Q: What does r2SCAN with HSE06 band edges give for a F atom occupying an O lattice site (F_O) in CsSb(PO4)2 (P-3, no. 147) (site 2d at 1/3 2/3 0.15, in the growth that favours it most)?
A: The formation energy with Fermi level at valence band top (charge +1) is -2.47 eV and the formation energy with Fermi level at valence band top (charge -1) is 4.08 eV.